Calculated properties

According to r²SCAN, the (010) face of VSc₂C₂ (C2/c) (9.7 Å thin film) has a mean nearest-neighbor separation of 2.078 Å, a slab thickness between the outermost nuclei of 9.328 Å and a shortest interatomic distance of 1.940 Å.